Calculated properties

orthorhombic As₂F₁₂FeH₃O₂ in Pnma / r2SCAN+U+rVV10 / cell volume V 908.0 Å³ / number of atoms in the cell 80 / volume per atom 11.35 Å³
Na4B2O5 in C2/c / r2SCAN meta-GGA / cell volume V (Z = 4) 581.2 Å³ / volume per atom 13.21 Å³
orthorhombic Al₆Fe₆Sc in Immm / r2SCAN meta-GGA / cell volume V 355.7 Å³ / number of formula units Z 2
tetragonal BK₂LiN₂ in I4/mmm / r2SCAN meta-GGA / cell volume V 211.2 Å³ / number of atoms in the cell 12
Nb2Ru in P4/mmm / SevenNet-l3i5 (machine-learned potential) / cell volume V (Z = 2) 101.4 Å³ / volume per atom 16.90 Å³
monoclinic As₃Ga₂In₃P₂ in Cm / GGA-PBEsol / cell volume V 495.0 Å³ / number of formula units Z 2 / volume per atom 24.75 Å³
kotulskite (palladium monotelluride) / r2SCAN meta-GGA / cell volume V (4 atoms) 86.90 Å³
orthorhombic hafnium in Amm2 / r2SCAN meta-GGA / cell volume V (68 atoms) 1541 Å³ / volume per atom 22.66 Å³
triclinic TaTe₅Y₂ in P1̄ / r2SCAN+rVV10 / cell volume V 524.5 Å³ / number of formula units Z 2 / volume per atom 32.78 Å³
hexagonal Ni₃Ta₄ in P6/mmm / HSE06 hybrid DFT / cell volume V (7 atoms) 102.1 Å³
monoclinic NbS₃Te₃Zr₂ in Cm / r2SCAN+D3(BJ) / cell volume V 460.8 Å³ / number of atoms in the cell 18 / volume per atom 25.60 Å³
cubic Be₄OS₃ in P4̄3m / r2SCAN meta-GGA / cell volume V 97.94 Å³ / number of atoms in the cell 8
trigonal MoN₂Nb in P3̄m1 / GGA-PBE / cell volume V (4 atoms) 41.65 Å³ / volume per atom 10.41 Å³
cubic gold(I) sulfide in Pn3̄m / GGA-PBEsol / cell volume V (6 atoms) 143.5 Å³
hexagonal AsLa₂Ni₂P in P6̄m2 / DFT-LDA / cell volume V 112.9 Å³ / number of atoms in the cell 6
lonsdaleite silicon / SCC-DFTB (tight binding) / cell volume V (4 atoms) 81.47 Å³ / volume per atom 20.37 Å³
monoclinic Cd₂HgMg₃Te₆ in Cm / GGA-PBEsol / cell volume V 813.2 Å³ / number of atoms in the cell 24
tetragonal Be₂C₂Ti in I4/mmm / r2SCAN meta-GGA / cell volume V (10 atoms) 74.50 Å³
NaGa4Br5 in Cmcm / r2SCAN+rVV10 / cell volume V (Z = 4) 1079 Å³
tetragonal Au₂MnZn in P4/mmm / r2SCAN meta-GGA / cell volume V (Z = 1) 64.16 Å³ / volume per atom 16.04 Å³
rhombohedral As₂CdSn₂ in R3̄m / r2SCAN meta-GGA / cell volume V (hexagonal axes, 15 atoms) 370.0 Å³
cubic MnOZr₃ in Pm3̄m / revTPSS / cell volume V 85.99 Å³ / number of formula units Z 1 / volume per atom 17.20 Å³
orthorhombic F₄K₂OTe in Cmcm / r2SCAN meta-GGA / cell volume V 554.4 Å³ / number of atoms in the cell 32 / volume per atom 17.32 Å³
tetragonal As₄Cd₂GeSi in I4̄ / GGA-PBEsol / cell volume V 388.8 Å³ / number of formula units Z 2
cubic indium phosphide in F4̄3m / GFN1-xTB (tight binding) / cell volume V 213.4 Å³ / number of formula units Z 4
cubic AlCa₂NbO₆ in Fm3̄m / SevenNet-l3i5 (machine-learned potential) / cell volume V (Z = 4) 467.6 Å³
trigonal Cd₆S₃Se₂Te in P31m / GGA-PBE / cell volume V (12 atoms) 346.7 Å³
orthorhombic Ge₃HfO₈ in Amm2 / SevenNet-l3i5 (machine-learned potential) / cell volume V 267.4 Å³ / number of atoms in the cell 24 / volume per atom 11.14 Å³
SrGePN3 in C2/m / r2SCAN meta-GGA / cell volume V (Z = 4) 387.6 Å³ / volume per atom 16.15 Å³
tetragonal Si₅Sn in I4̄m2 / GGA-PBEsol / cell volume V 265.6 Å³ / number of atoms in the cell 12
orthorhombic Au₂CsGe₈Rb₅ in Pmm2 / SevenNet-l3i5+D3(BJ) (machine-learned potential) / cell volume V 520.6 Å³ / number of formula units Z 1
orthorhombic HfO₆Pb₂Sn in Pmm2 / MACE-MPA-0 (machine-learned potential) / cell volume V 143.9 Å³ / number of atoms in the cell 10